Task: estimate the PET-MAD-S 1.6 (machine-learned potential) result for SrAuP [#187].
Answer: unit cell volume 208.7 Å³ and number of atoms in the cell 9

Q: What does r2SCAN+U give for V2O4(OH) [#12]?
A: The unit cell volume (Z = 4) is 374.4 Å³.

Q: What does r²SCAN give for AlB2-type manganese diboride (remark: not the ground state)?
A: The unit cell volume (3 atoms) is 23.79 Å³.

Task: estimate the r²SCAN result for In5Ga5Bi [#187].
Answer: unit cell volume 265.4 Å³ and number of atoms in the cell 11

Task: estimate the PBEsol result for Ta2NbC3 [#189].
Answer: unit cell volume 71.39 Å³ and number of formula units Z 1

Task: estimate the PBEsol result for ordered TiGe0.25Si1.75 [#5].
Answer: unit cell volume 336.3 Å³ and number of atoms in the cell 24

Task: estimate the r²SCAN result for Mg3Pt4Zn [#69].
Answer: unit cell volume 482.0 Å³, number of formula units Z 4 and volume per atom 15.06 Å³

Task: estimate the PBE result for MnP-type platinum monogermanide.
Answer: unit cell volume (Z = 4) 134.7 Å³

Q: What does r²SCAN give for HfAuSi [#62]?
A: The unit cell volume is 203.8 Å³ and the number of atoms in the cell is 12.

Task: estimate the PBE result for wurtzite CdSe [P63mc].
Answer: unit cell volume (Z = 2) 119.4 Å³

Q: What does AM05 give for HgPd2Ag [#225]?
A: The unit cell volume (Z = 4) is 261.1 Å³.

Q: What does r²SCAN give for TiTa4B10 [#65]?
A: The unit cell volume is 269.7 Å³ and the number of atoms in the cell is 30.